LaYTe3(021) slab (space group Cmcm), terminated by a half layer of Y, with Te beneath, from the bulk band edges; HSE06; surface ionization energy: 5.3 eV
2H-carborundum(11-20) slab, SiC-terminated, with SiC beneath, from the bulk band edges; HSE06; surface ionization energy: 6.2 eV; vs experimental value: SiC (cubic, F-43m): surface ionisation energy = 7 eV (photoemission threshold)
Ag2HgTiS4(010) slab (space group Pmn21); r2SCAN+rVV10; surface ionization energy: 5.9 eV
BiGaF6(01-12) slab (space group R-3), F-terminated, with 2 F beneath, from the bulk band edges; r2SCAN; surface ionization energy: 8.7 eV
monoclinic silver antimony disulfide(101) slab (space group C2/c), terminated by a half layer of Ag, with S beneath, from the bulk band edges; HSE06; surface ionization energy: 5.5 eV
Ti2VO6 (space group P42/mnm), (101) surface, ending in O over Ti, O, O and Ti, from the bulk band edges; r2SCAN+U; surface ionization energy: 6.8 eV
Mg2CdO3(10-11) slab (space group P-3m1), terminated by a half layer of O, with Cd beneath, from the bulk band edges; r2SCAN; surface ionization energy: 5.5 eV
SrAgSF(102) slab (space group P4/nmm), AgF-terminated, with S beneath, from the bulk band edges; r2SCAN; surface ionization energy: 4.7 eV
HgBeTe2(102) slab (space group I-42d); r2SCAN+rVV10; surface ionization energy: 5.3 eV
BeHg3Te4 (space group I-42m), (100) surface, 15.7 Å film; PBEsol (remark: doubtful: the cells may differ in a second way, such as a distortion that only some of them made, so their differences needn't come from the stated change); surface ionization energy: 5.0 eV
BaGaSbO5(100) slab (space group C2/c), O-terminated, with O and BaGaSbO beneath, from the bulk band edges; HSE06; surface ionization energy: 7.5 eV
RbLi2F3 (space group I4/mmm), (100) surface, 7.7 Å film; WC; surface ionization energy: 6.8 eV